Calculated properties

crystal; space group; system; functional; adsorption energy of whole H2O in r2SCAN [eV]
Sr5In2Bi6; Pbam; (120) surface; DFT (r2SCAN); -1.02